Simulation summary

ScAg2Au (I-4m2)
functional: r²SCAN
interband ε2 (3 eV): 9.5
interband ε2 (5 eV): 7.8

Rb2ZnGe (Cmcm)
functional: r²SCAN
formation energy: -0.18 eV per atom

tetragonal terbium digermanate
functional: r²SCAN
remark: 4f levels left out
energy above hull: 0.0 meV/atom
density: 6.57 g/cm³

Mo3Se4S2 (P3m1), (0001) surface, ending in Se over Mo, Se and S
functional: r²SCAN+rVV10
mean surface energy: 0.20 J/m²
cleavage energy: 25.0 meV/Å²
mean tensile surface stress averaged over directions: 0.0 N/m

Bi4Hf (P4/mcc)
functional: r²SCAN+rVV10
unscreened plasma energy of free electrons: 3.96 eV
least unscreened plasma energy over polarisations: 3.47 eV
lowest plasmon: 15.62 eV
plasmonic quality −ε1/ε2 at 633 nm: 0.17
sunlight absorbed by an opaque piece: 38 %
daylight through a 10 nm film: 20 %

cubic perovskite Rh3ScB, neutral Va_Rh, Rh-rich
functional: r²SCAN
unrelaxed formation energy: 2.20 eV
change of net moment: 0.0 μB

In1.5Al0.5O3 (R-3c), random alloy
functional: HSE
calculated band gap with spin-orbit coupling: 3.21 eV

C12H16AgClN4O6 (P-421c)
functional: HSE
calculated band gap: 6.64 eV

Ir2Si on Si(110), with segregated Sc
functional: r²SCAN with HSE06 band edges
remark: this method failed its lab check
electron barrier: 0.76 eV
hole barrier: 0.36 eV

Ti2BiO6 (P-1)
functional: r²SCAN+rVV10
density: 6.03 g/cm³
energy above competing phases: 16 meV/atom
cohesive energy: 5.92 eV/atom

TiPdIn (P63/mmc)
functional: r²SCAN
resistivity times mean free path along worst axis: 29.8 ×10⁻¹⁶ Ω m²

FeSr2F7 (P21/c)
functional: HSE
sizes of the largest moments within atomic spheres (Fe): 4.14 μB

(001)-oriented cadmium tin diarsenide surface (P-4m2), terminated by half a layer of Cd, with As beneath
functional: r²SCAN+rVV10
surface energy: 0.56 J/m²

Pt5Co4Fe (Pmmm)
functional: r²SCAN
field gradient Vzz (Fe): -1.55 ×10²¹ V/m²

Gd2VO8P (I-4m2)
functional: r²SCAN
field gradient Vzz (V): -4.85 ×10²¹ V/m²
field gradient's asymmetry (V): 0.00
quadrupole coupling size (V): 6.10 MHz
highest NQR line (V): 1.31 MHz
field gradient Vzz (P): -0.79 ×10²¹ V/m²
field gradient's asymmetry (P): 0.00

Zn9Au2Sr (I41/amd)
functional: r²SCAN
states at Fermi level with spin-orbit coupling: 0.30 per eV per atom

Ca2Al2O5 (Ima2), Cr on Al's site, site 4a at 0 0 0.49
functional: HSE
emission width at 300 K (hole capture at charge -1): 0.85 eV

(101)-oriented Fe5Ni2Li5O12 surface (C2)
functional: r²SCAN+U
surface energy: 0.95 J/m²

PdSi2 (Fm-3m)
functional: GGA-PBEsol
density of states within about 0.2 eV of the Fermi level: 0.304 states/eV per atom
mean Fermi velocity: 7.797 10⁵ m/s
elastic constant C11: 138.5 GPa
elastic constant C12: 140.9 GPa
elastic constant C44: 23.35 GPa

Rh2Sc3Y (Pmc21)
functional: r²SCAN
bulk modulus: 85 GPa

Mn2Co5Ir13 (P3m1)
functional: r²SCAN
remark: the magnetic order is undecided
magnetic moment: 0.62 μB per atom

Cu2SrF8 (I-4)
functional: r²SCAN
calculated band gap: 1.86 eV

monolayer PtSSe stacked on monolayer HfS2
functional: r²SCAN+rVV10
binding energy: 14.4 meV/Å²
spacing: 3.39 Å
interface dipole: -0.0628 eV

AlIn4S6 (Cc)
functional: r²SCAN+rVV10
field gradient Vzz (Al): 0.75 ×10²¹ V/m²
field gradient's asymmetry (Al): 0.30
quadrupole coupling size (Al): 2.65 MHz
highest NQR line (Al): 0.783 MHz

Cu3Au-type SnPt3
functional: r²SCAN
mean Bader basin volume (Pt): 17.2 Å³
mean Bader basin volume (Sn): 13.5 Å³

CuPd2Zn (Fm-3m), -1.6% biaxial strain in the (110) plane
functional: HSE03
volume: 13.5 Å³ per atom

PtNi2W (I-4m2)
functional: r²SCAN
bulk modulus: 287 GPa

AlScCO (P63mc), Si_Al, in the growth that favours it most
functional: r²SCAN with HSE06 band edges
remark: further charges may be stable
formation energy with Fermi level at valence band top (charge +1): -0.95 eV
formation energy with Fermi level at valence band top (charge 0): 1.20 eV

Ba3MgRhO6 (R-3c)
functional: HSE
sizes of the largest moments within atomic spheres (Rh): 0.59 μB

CsBr4 (P21/c)
functional: r²SCAN+rVV10
hole mass (along b): 5.2 m_e
hole mass (at 11° from c): 7.3 m_e
hole mass (at 11° from the normal to the bc plane): 8.1 m_e

LaZrS3 (Cmcm)
functional: r²SCAN
wavelength (dip in reflectance): 570 nm
reflectance (dip in reflectance): 15 %

Pu3MgRb2O12 (P-1)
functional: r²SCAN+U
volume: 17.1 Å³ per atom